crystal, space group, functional, remark, total magnetic moment [μB/formula unit]
Be10Al2C5N2, "P-3m1, No. 164", DFT-r2SCAN, -, 0.00
Na2Li4MnCl8, "I4/mmm, No. 139", r2SCAN+rVV10, another spin order may be lower, 5.00
Cs2PoBr6, "Fm-3m, No. 225", r2SCANh, -, 0.00
SmBiO2Br2, P4mm, HLE17, other calculations of this phase find no net moment, 5.00